BaYTe2F (P4/mmm) | r2SCAN+rVV10 | u_rms of F along c at 298 K 0.082 Å | root-mean-square displacement of fluorine perpendicular to the c axis at 298 K 0.165 Å
LaMg₂Ru (Pnma, No. 62) | DFT (r2SCAN) | bare conduction-electron plasma energy E_p 2.67 eV | unscreened plasma energy (minimum over polarisation directions) 2.46 eV | position of the lowest plasmon resonance 10.34 eV | fraction of incident sunlight absorbed by an opaque specimen 46 % | VLT (10 nm film) 22 % | width of the energy range where the principal components of Re ε differ in sign 0.00 eV
PdCuTe2Se2 (P2/m), 3 + 3 superlattice | hybrid DFT (HSE06) | mean atomic volume 21.6 A^3/atom
a-B₀.₅Mg₀.₄Si₀.₁O₁.₃₅ | r2SCAN+rVV10 (remark: a learned potential made the glass) | longitudinal speed of sound 6.27 km/s | v_T 3.43 km/s
La₄FeSn₈ (Pmm2, No. 25) | DFT (r2SCAN) | iron electric field gradient (V_zz) 1.33 ×10²¹ V/m² | (V_xx − V_yy)/V_zz at the Fe site 0.62
Mo2FeB2 (P4/mbm) | DFT (r2SCAN) | shear modulus G 187 GPa | Young's modulus 461 GPa | Poisson's ratio σ 0.23 | calculated density 8.50 g/cm^3 | bulk modulus of elasticity 288 GPa | universal anisotropy index A^U 0.23 [experimental value: density = 8.441 g/cm³]
MgTa₂Ir₃Sb₃ (Cc, No. 9) | hybrid DFT (HSE06) | calculated band gap 1.53 eV
Li₇AlNb₂O₁₀ (P2/c, No. 13) | DFT (r2SCAN) | self-trapped electron level depth 2.23 eV | electron self-trapping energy 0.89 eV | Nb-centered electron polaron level depth 2.23 eV